Simulation summary

* RbTlIn$_{2}$I$_{2}$Cl$_{2}$ [P2/m, No. 10]: r2SCAN (remark: doubtful: the cell and its end members may not have kept one structure) mixing enthalpy with respect to P2/m RbTlIn$_{2}$I$_{4}$ and P2/m RbTlIn$_{2}$Cl$_{4}$ 58.38 meV per atom